Computed values

tetragonal TlGaO$_2$ (No. 92) / r²SCANh / unit cell volume (Z = 4) 262.2 Å³ / volume per atom 16.39 Å³
orthorhombic K$_2$VO$_2$S (No. 63) / r²SCAN+rVV10 / unit-cell volume (24 atoms) 430.8 Å³ / volume per atom 17.95 Å³
hcp Cu / hybrid DFT (HSE06) / unit cell volume 23.99 Å³ / number of atoms in the cell 2 / volume per atom 12.00 Å³
rhombohedral ordered CdSe$_{0.6}$Te$_{0.4}$ (No. 160) / r²SCAN+D3(BJ) / cell volume (hexagonal axes, 30 atoms) 923.5 Å³